Calculated properties

At the r2SCAN level, TaNb$_{12}$Sn$_3$ [#47] shows a stiffness matrix element C$_{11}$ of 285 GPa, a stiffness matrix element C$_{12}$ of 111 GPa, a stiffness matrix element C$_{13}$ of 122 GPa, a stiffness matrix element C$_{22}$ of 283 GPa, a stiffness matrix element C$_{23}$ of 125 GPa and a stiffness matrix element C$_{33}$ of 282 GPa.
According to r²SCAN+rVV10, Cu2MgAlTe4 [I-42m] has a stiffness matrix element C$_{11}$ of 63.3 GPa, a stiffness matrix element C$_{12}$ of 47.4 GPa, a stiffness matrix element C$_{13}$ of 47.3 GPa, a stiffness matrix element C$_{33}$ of 64.4 GPa, a stiffness matrix element C$_{44}$ of 18.2 GPa and a stiffness matrix element C$_{66}$ of 15.2 GPa.
According to r²SCAN+rVV10, C$_9$H$_{14}$CdN$_3$NaO$_{10}$ [#2] has a stiffness matrix element C$_{11}$ of 27.7 GPa, a stiffness matrix element C$_{12}$ of 22.3 GPa, a stiffness matrix element C$_{13}$ of 19.7 GPa, a stiffness matrix element C$_{22}$ of 52.6 GPa, a stiffness matrix element C$_{23}$ of 39.4 GPa and a stiffness matrix element C$_{33}$ of 71.2 GPa.
According to r²SCAN+rVV10, In$_2$GaF$_5$ [#15] has a stiffness matrix element C$_{44}$ of 8.6 GPa, a stiffness matrix element C$_{55}$ of 18.0 GPa, a stiffness matrix element C$_{66}$ of 3.2 GPa, a stiffness matrix element C$_{15}$ of -3.8 GPa, a stiffness matrix element C$_{25}$ of 1.7 GPa and a stiffness matrix element C$_{35}$ of -14.0 GPa.